According to r2SCAN+DMFT at 600 K with a fixed double counting, orthorhombic TiMnH (space group Pmma) (double counting: fixed, bands: r2scan, kelvin: 600) has a proportion of states on the magnetic ions at the poorer edge of the DMFT band gap, defined as 0 if the gap is absent or set by a broad band of 0.00 %.
According to PBEsol+DMFT at 600 K with a fixed double counting, Y2Cr3Si4 (space group Cmcm) (double counting: fixed, bands: pbesol, kelvin: 600) has a proportion of states on the magnetic ions at the poorer edge of the DMFT band gap, defined as 0 if the gap is absent or set by a broad band of 0.00 %.